Na5Li3Nb8O24 (R3) by a learned potential, harmonic, on a structure that the potential relaxed and DFT didn't => lowest zone-center optical phonon frequency (MLIP, imaginary shown as negative) 59 cm⁻¹, maximum phonon frequency at Γ from a machine-learned interatomic potential (no NAC) 932 cm⁻¹, lowest phonon frequency at cell-doubling wavevectors from a machine-learning potential (negative if imaginary) 28 cm⁻¹, MLIP minimum phonon frequency ω<sub>min</sub> (negative if imaginary, otherwise 0) 0 cm⁻¹, highest phonon wavenumber calculated with a machine-learning force field 956 cm⁻¹, MLIP-predicted mean phonon wavenumber 356 cm⁻¹
Mg3ZnSe4 (I-42m) by a learned potential, harmonic, on a structure that the potential relaxed and DFT didn't => lowest zone-center optical phonon frequency (MLIP, imaginary shown as negative) 80 cm⁻¹, maximum phonon frequency at Γ from a machine-learned interatomic potential (no NAC) 316 cm⁻¹, lowest phonon frequency at cell-doubling wavevectors from a machine-learning potential (negative if imaginary) 53 cm⁻¹, MLIP minimum phonon frequency ω<sub>min</sub> (negative if imaginary, otherwise 0) 0 cm⁻¹, highest phonon wavenumber calculated with a machine-learning force field 350 cm⁻¹, MLIP-predicted mean phonon wavenumber 186 cm⁻¹
Ni<sub>2</sub>Y<sub>2</sub>I (P6<sub>3</sub>/mmc) by a learned potential, harmonic, on a structure that the potential relaxed and DFT didn't => lowest zone-center optical phonon frequency (MLIP, imaginary shown as negative) 34 cm⁻¹, maximum phonon frequency at Γ from a machine-learned interatomic potential (no NAC) 266 cm⁻¹, lowest phonon frequency at cell-doubling wavevectors from a machine-learning potential (negative if imaginary) 18 cm⁻¹, MLIP minimum phonon frequency ω<sub>min</sub> (negative if imaginary, otherwise 0) 0 cm⁻¹, highest phonon wavenumber calculated with a machine-learning force field 278 cm⁻¹, MLIP-predicted mean phonon wavenumber 126 cm⁻¹
MgWH4 (I4_1/amd), element: H by PET-MAD, harmonic, on a structure that the potential relaxed and DFT didn't => lowest zone-center optical phonon frequency (MLIP, imaginary shown as negative) 129 cm⁻¹, maximum phonon frequency at Γ from a machine-learned interatomic potential (no NAC) 1631 cm⁻¹, lowest phonon frequency at cell-doubling wavevectors from a machine-learning potential (negative if imaginary) 71 cm⁻¹, MLIP minimum phonon frequency ω<sub>min</sub> (negative if imaginary, otherwise 0) 0 cm⁻¹, highest phonon wavenumber calculated with a machine-learning force field 1631 cm⁻¹, MLIP-predicted mean phonon wavenumber 865 cm⁻¹
CaZn2Ge2 (I4/mmm), element: Ca by PET-MAD, harmonic, on a structure that the potential relaxed and DFT didn't => lowest zone-center optical phonon frequency (MLIP, imaginary shown as negative) -57 cm⁻¹, maximum phonon frequency at Γ from a machine-learned interatomic potential (no NAC) 236 cm⁻¹, lowest phonon frequency at cell-doubling wavevectors from a machine-learning potential (negative if imaginary) -47 cm⁻¹, MLIP minimum phonon frequency ω<sub>min</sub> (negative if imaginary, otherwise 0) -57 cm⁻¹, highest phonon wavenumber calculated with a machine-learning force field 241 cm⁻¹
V<sub>3</sub>PTe<sub>3</sub> (P6<sub>3</sub>/m), element: Te by a learned potential, harmonic, on a structure that the potential relaxed and DFT didn't => lowest zone-center optical phonon frequency (MLIP, imaginary shown as negative) 56 cm⁻¹, maximum phonon frequency at Γ from a machine-learned interatomic potential (no NAC) 391 cm⁻¹, lowest phonon frequency at cell-doubling wavevectors from a machine-learning potential (negative if imaginary) 32 cm⁻¹, MLIP minimum phonon frequency ω<sub>min</sub> (negative if imaginary, otherwise 0) 0 cm⁻¹, highest phonon wavenumber calculated with a machine-learning force field 396 cm⁻¹, MLIP-predicted mean phonon wavenumber 193 cm⁻¹
SrAl2Si2O8 (P21), element: Sr by a learned potential, harmonic, on a structure that the potential relaxed and DFT didn't => lowest zone-center optical phonon frequency (MLIP, imaginary shown as negative) 51 cm⁻¹, maximum phonon frequency at Γ from a machine-learned interatomic potential (no NAC) 1138 cm⁻¹, lowest phonon frequency at cell-doubling wavevectors from a machine-learning potential (negative if imaginary) 46 cm⁻¹, MLIP minimum phonon frequency ω<sub>min</sub> (negative if imaginary, otherwise 0) 0 cm⁻¹, highest phonon wavenumber calculated with a machine-learning force field 1179 cm⁻¹, MLIP-predicted mean phonon wavenumber 500 cm⁻¹
TiHfH<sub>3</sub> (P2/m), element: H by a learned potential, harmonic, on a structure that the potential relaxed and DFT didn't => lowest zone-center optical phonon frequency (MLIP, imaginary shown as negative) 92 cm⁻¹, maximum phonon frequency at Γ from a machine-learned interatomic potential (no NAC) 1436 cm⁻¹, lowest phonon frequency at cell-doubling wavevectors from a machine-learning potential (negative if imaginary) 45 cm⁻¹, highest phonon wavenumber calculated with a machine-learning force field 1445 cm⁻¹